Computed values

YCoGa5 (P4/mmm); MS2; density of states within about 0.2 eV of the Fermi level 0.279 states/eV per atom
In0.5625Ga0.4375As/In0.75Al0.25As0.9375Sb0.0625 on InAs(001); HSE06 + SOC; electron barrier from the first layer into the second 0.246 eV; hole barrier from the first layer into the second 0.165 eV; theoretical first layer's gap 0.208 eV; theoretical second layer's gap 0.619 eV
Mo2O (C2/m, no. 12); DFT (r2SCAN); formation energy -0.5 eV/atom
Ba2Cu2US5 (C2/m, no. 12); r²SCAN shifted to the HSE06 gap; refractive index at 589 nm (at 10° from a) 2.60; refractive index at 589 nm (at 16° from c) 2.85; refractive index at 589 nm (along b) 3.00
Sn(100)/Al2O3(0001) (corundum structure); r²SCAN+rVV10 (remark: this method failed a lab check: a work of adhesion's change between two substrates); work of separation 0.670 J/m²; work of adhesion (at most twice the metal's surface energy) 0.665 J/m²; contact angle 83.1 degrees [measured: Sn on Al2O3: work of adhesion 0.204 J/m² (liquid metal, at metal's melting point)]
Li6VCl8 (Fm-3m); r²SCAN+U; largest spin moment within a sphere 2.49 μB
Ag2HgSiO4 (Fmm2, no. 42); DFT (r2SCAN); volume 14 Å³/atom
ruthenium(III) bromide (Pmmn, no. 59); r²SCAN+rVV10; elastic constant (C11) 101 GPa; elastic constant (C12) 7.0 GPa; elastic constant (C13) 6.8 GPa; elastic constant (C22) 28.1 GPa; elastic constant (C23) 7.4 GPa; elastic constant (C33) 27.7 GPa
Ag4Co (Ibam, no. 72), +1.5% [100] uniaxial strain, lateral dimensions fixed; hybrid DFT (HSE06); magnetic moment 0.4 μB/atom
MnFeAl4N6 (R3m, no. 160); DFT (r2SCAN); largest atomic moment 3.18 μB; magnetisation 0.00 T; size of the spin polarisation at Fermi level 0.00 %
trigonal chromium sesquisulfide; DFT (r2SCAN); elastic constant (C11) 151 GPa; elastic constant (C12) 39.2 GPa; elastic constant (C13) 41.7 GPa; elastic constant (C33) 123 GPa; elastic constant (C44) 60.6 GPa; elastic constant (C15) 5.4 GPa
Mg3HgS4 (P-43m); G0W0@HSE06; least direct gap by G0W0 from HSE06 3.84 eV; excess of the least direct gap over the band gap by G0W0 from HSE06 0.00 eV
Na2ZnGeO4 (Pc, no. 7), at a temperature of 300 K; DFT (r2SCAN); frequency below which heat is carried (50%) 53 cm-1; frequency below which heat is carried (90%) 147 cm-1
KV4S8 (P-6m2, no. 187); DFT (r2SCAN); shear modulus 18 GPa; Young's modulus 46 GPa
Sn3SiO8 (P3, no. 143); DFT (r2SCAN) (remark: doubtful); hole mass (harmonic mean over directions) 4.504 m_e
Cr3Mg4Al4 (Cm); PBEsol+DMFT; largest lasting moment of a d shell in the paramagnet 3.775 μB; largest instantaneous moment of a d shell 3.944 μB
Mg5HgS6 (C2/c, no. 15); DFT (r2SCAN); formation energy -1.4 eV/atom
TiVB2 (Amm2, no. 38); DFT (r2SCAN); elastic constant (C11) 559 GPa; elastic constant (C12) 126 GPa; elastic constant (C13) 99.8 GPa; elastic constant (C22) 463 GPa; elastic constant (C23) 122 GPa; elastic constant (C33) 506 GPa
CsPt(SO4)2 (P-1, no. 2); r²SCAN shifted to the HSE06 gap; refractive index at long wavelengths 1.93; electronic permittivity 3.71; refractive index at 589 nm 2.24; birefringence at long wavelengths 0.430; birefringence at 589 nm 0.578; onset of direct absorption at 1 per μm 1.82 eV
Co2PdTe2 (I4/mmm, no. 139), double counting: fixed, bands: r2scan, kelvin: 600; r²SCAN+DMFT at 600 K with a fixed double counting; magnetic ions' share of the states at the poorer edge of the gap by DMFT, taken as 0 if there is no gap or a wide band sets it 0.00 %
PdGeTeO6 (P-31c, no. 163); r²SCAN and HSE06; highest polar longitudinal frequency 732 cm-1
C20H14Te2 (C2/c, no. 15); r²SCAN+rVV10; electron mass (at 20° from the normal to the bc plane) 3.0 m_e; electron mass (at 20° from c) 11 m_e; electron mass (along b) 25 m_e
Bi2MgTe4 (C2/m, no. 12), neutral Mg vacancy, Mg-rich; r²SCAN+rVV10; formation energy 3.1 eV
C8H8INO4S (P-1, no. 2); r²SCAN+rVV10; nearest neighbours (C–I) 2.10 Å